Calculated properties

Al<sub>4</sub>Cu<sub>5</sub>Si [#12] was studied in r²SCAN, where its magnetic moment equals 0.00 μB per formula unit. potassium selenide (K<sub>2</sub>Se) [#62] was studied in r²SCAN+rVV10, where its magnetic moment per formula unit equals 0.00 μB. GdSH [#194] was studied in WC (remark: other calculations of this phase find no net moment), where its total spin moment equals 7.00 μB per formula unit. Be<sub>2</sub>SrF<sub>6</sub> [#140] was studied in GGA-PBE, where its magnetic moment equals 0.00 μB/formula unit. WHfN<sub>2</sub> [#194] was studied in r²SCAN, where its net moment equals 0.00 μB/formula unit. Within r²SCAN+U+rVV10, CoSr<sub>2</sub>O<sub>3</sub>F [#42] is found to have a total spin moment per formula unit of 0.00 μB. Within HSE, Ir<sub>8</sub>Pb<sub>3</sub>Sr<sub>9</sub>O<sub>36</sub> [#155] (remark: the magnetic order is undecided) is found to have a M<sub>tot</sub> of 0.00 μB per formula unit. Ta<sub>3</sub>Sc<sub>4</sub>N<sub>5</sub> [#164] was studied in GGA-PBEsol, where its total spin moment equals 0.00 μB per formula unit. Within LAK, FeMnBi<sub>2</sub>O<sub>6</sub> [#146] (remark: another spin order may be lower) is found to have a total spin moment of 7.74 μB/formula unit. MnFe$_{2}$InC [C2/m] was studied in r²SCAN, where its magnetic moment equals 0.00 μB/formula unit. GaHf<sub>3</sub>C [#221] was studied in r²SCAN, where its magnetic moment equals 0.00 μB/formula unit. MoTiSr<sub>2</sub>O<sub>6</sub> [#12] was studied in r²SCAN+U, where its M<sub>tot</sub> equals 0.00 μB per formula unit. Y<sub>2</sub>TeSe [#166] was studied in r²SCAN+rVV10, where its M<sub>tot</sub> equals 0.00 μB per formula unit. Eu<sub>2</sub>H<sub>3</sub>Cl [#164] was studied in PBEsol+SOC, where its M<sub>tot</sub> equals 13.9 μB per formula unit. Bi16Te23 [P-3m1] was studied in r²SCAN+rVV10, where its magnetic moment equals 0.00 μB per formula unit. Sn<sub>4</sub>AlInK<sub>2</sub> [#9] was studied in r²SCAN+rVV10, where its net magnetic moment per f.u. equals 0.00 μ_B.